Computed values

orthorhombic HfO$_2$ [Pca2$_1$], La replacing Hf neighboring Zr replacing Hf | r2SCAN meta-GGA | (−/0) CTL above the VBM: 0.15 eV
monoclinic SbO$_2$F [Cc], vacant F site | DD-RSH-CAM (remark: further charges may be stable) | (0/+) CTL above the VBM: 4.23 eV | (−/0) CTL above the VBM: 4.70 eV | (−/0) CTL below the CBM: 0.24 eV
alpha-quartz SiO$_2$ [P3$_2$21], C replacing O neighboring a vacant O site | HSE06 hybrid DFT (remark: C_O–v_O(0) has rearranged away from the named sites; C_O–v_O(-1) has rearranged away from the named sites) | (−/0) CTL above the VBM: 4.38 eV | (−/0) CTL below the CBM: 3.40 eV
Bi12SnO20 [I23], interstitial O | HSE06 hybrid DFT | (0/2+) CTL above the VBM: 0.89 eV | (0/2+) CTL below the CBM: 2.62 eV | (2−/0) CTL above the VBM: 1.64 eV | (2−/0) CTL below the CBM: 1.88 eV
tetragonal ZnGa$_2$SiAs$_4$ [I-42m], vacant As site | HSE06 hybrid DFT (remark: further charges may be stable) | (0/+) CTL above the VBM: 0.77 eV | (0/+) CTL below the CBM: 0.91 eV | (−/0) CTL above the VBM: 0.87 eV | (−/0) CTL below the CBM: 0.80 eV | (3−/−) CTL above the VBM: 1.37 eV | (3−/−) CTL below the CBM: 0.31 eV
Ba2Zr7O16 [R-3], Ba vacancy | HSE06 hybrid DFT | (0/+) CTL above the VBM: 1.42 eV | (0/+) CTL below the CBM: 4.00 eV | (2−/0) CTL above the VBM: 1.53 eV | (2−/0) CTL below the CBM: 3.90 eV
tetragonal ordered Mg$_{0.5}$Cd$_{0.5}$Se [P-4m2], vacant Cd site | r²SCAN+rVV10 with HSE06 band edges | (2−/−) CTL above the VBM: 1.52 eV | (2−/−) CTL below the CBM: 0.97 eV
3C-SiC [F-43m], P replacing Si neighboring a vacant C site | r2SCAN meta-GGA | (2+/3+) CTL above the VBM: 0.28 eV | (+/2+) CTL above the VBM: 0.78 eV | (0/+) CTL above the VBM: 1.68 eV
orthorhombic SrSi$_6$N$_8$ [Imm2], P replacing N, multiplicity 4, Wyckoff letter c, fractional position 0.21, 0, 0.56 | r²SCAN with HSE06 band edges | (+/2+) CTL above the VBM: 0.24 eV | (+/2+) CTL below the CBM: 4.21 eV | (0/+) CTL above the VBM: 1.15 eV | (0/+) CTL below the CBM: 3.31 eV
monoclinic RuPS [P2$_1$/c], F replacing S | r²SCAN with HSE06 band edges | (0/+) CTL above the VBM: 0.61 eV | (0/+) CTL below the CBM: 0.62 eV | (−/0) CTL above the VBM: 0.94 eV | (−/0) CTL below the CBM: 0.29 eV
tetragonal BaPr$_2$Sc$_2$O$_7$ [P4$_2$/mnm], vacant Sc site | r²SCAN with HSE06 band edges (remark: 4f levels left out) | (3−/2−) CTL above the VBM: 1.45 eV | (3−/2−) CTL below the CBM: 3.73 eV
monoclinic Na$_2$S$_2$O$_3$ [P2$_1$/c], F replacing O, crystallographic site 4e, x/a = 0.16, y/b = 0.7, z/c = 0.12 | HSE06 hybrid DFT | (−/+) CTL above the VBM: 2.23 eV | (−/+) CTL below the CBM: 3.46 eV
hexagonal LaSeF [P6$_3$/mmc], Ni replacing La | HSE06 hybrid DFT | (−/0) CTL above the VBM: 0.10 eV | (−/0) CTL below the CBM: 2.53 eV | (2−/−) CTL above the VBM: 2.04 eV | (2−/−) CTL below the CBM: 0.58 eV
NbO(AsO4) [P4/n], interstitial Nb | HSE06 hybrid DFT | (+/5+) CTL above the VBM: 2.61 eV | (+/5+) CTL below the CBM: 2.22 eV
marcasite FeS$_2$, P replacing S | r²SCAN with HSE06 band edges (remark: further charges may be stable) | (−/0) CTL above the VBM: 1.00 eV | (−/0) CTL below the CBM: 1.23 eV
rhombohedral ordered Cd$_{0.5}$Zn$_{0.5}$Te [R3m], H at an interstitial site | DD-RSH-CAM | (−/+) CTL above the VBM: 1.15 eV | (−/+) CTL below the CBM: 0.96 eV
triclinic Cd(CH$_4$N$_2$S)$_2$(SCN)$_2$·2H$_2$O [P-1], vacant N site | HSE06 hybrid DFT | (0/+) CTL above the VBM: 2.53 eV | (0/+) CTL below the CBM: 2.21 eV | (−/0) CTL above the VBM: 2.67 eV | (−/0) CTL below the CBM: 2.06 eV | (2−/−) CTL above the VBM: 3.48 eV | (2−/−) CTL below the CBM: 1.26 eV
hexagonal LiMg$_2$RuH$_7$ [P6$_3$/mmc], Li on the Mg site | DD-RSH-CAM | (+/3+) CTL above the VBM: 2.66 eV | (+/3+) CTL below the CBM: 3.38 eV | (−/+) CTL above the VBM: 3.28 eV | (−/+) CTL below the CBM: 2.77 eV
15R-ZnS, P replacing S, 3a (0, 0, 0.32) | r²SCAN with HSE06 band edges (remark: further charges may be stable) | (−/0) CTL above the VBM: 1.07 eV | (−/0) CTL below the CBM: 2.35 eV; vs experiment: ZnS (phase not stated): defect level above the valence band = 550 meV, or 0.55 eV (for P, acceptor)
cubic diamond (C), Al on a lattice site neighboring S on a lattice site | r2SCAN meta-GGA | (0/+) CTL above the VBM: 3.41 eV | (−/0) CTL above the VBM: 3.95 eV
alumotantite (AlTaO$_4$), Ta self-interstitial | r²SCAN with HSE06 band edges (remark: further charges may be stable) | (−/0) CTL above the VBM: 4.09 eV | (−/0) CTL below the CBM: 0.87 eV
Cu2ZnGeSe2S2 [Pmn21], Mg on Cu's site | r²SCAN with HSE06 band edges (remark: further charges may be stable) | (0/+) CTL above the VBM: 1.44 eV | (0/+) CTL below the CBM: 0.02 eV
α-Al2O3 [R-3c], Ca on Al's site next to a vacancy of O | r2SCAN meta-GGA (remark: at or just beyond a band edge in HSE06) | (2−/−) CTL above the VBM: 7.30 eV
chalcostibite CuSbS$_2$ [Pnma], Co replacing Cu | HSE06 hybrid DFT | (0/+) CTL above the VBM: 1.06 eV | (0/+) CTL below the CBM: 0.56 eV